Computed values

We ran r²SCAN with spin–orbit coupling on Fe15Rh [#221] and found that its orbital magnetic moment of rhodium with spins along the a axis is 0.038 μB. We ran r²SCAN with spin–orbit coupling on Ti6AuBi2 [#189] and found that its orbital moment μL of Au with magnetisation parallel to [120] is 0.005 μB. We ran r²SCAN with spin–orbit coupling on MnBr2Cl2 [#15] and found that its μ_orb of Br (spins ∥ [0.04 0 1]) is -0.004 μB. We ran r²SCAN with spin–orbit coupling on Ti6FeCo [#139] and found that its orbital magnetic moment of cobalt with spins along c is 0.040 μB and its orbital magnetic moment of cobalt with spins along the a axis is 0.041 μB. When ScZrFeRh [#99] is calculated with r²SCAN with spin–orbit coupling, the orbital magnetic moment of rhodium with spins along c is 0.008 μB. We ran r²SCAN with spin–orbit coupling on C7H5FeNO5 [#14] and found that its μ_orb of Fe (spins ∥ [1 0 0.52]) is 0.046 μB and its μ_orb of Fe (spins ∥ b) is 0.037 μB. When Y3NbCo8 [R3m] is calculated with r²SCAN with spin–orbit coupling, the orbital magnetic moment of niobium with spins along c is -0.022 μB and the orbital magnetic moment of niobium with spins along the a axis is -0.023 μB. We ran r²SCAN with spin–orbit coupling on MgFeP [#129] and found that its orbital magnetic moment of iron with spins along c is 0.049 μB and its orbital magnetic moment of iron with spins along the a axis is 0.042 μB.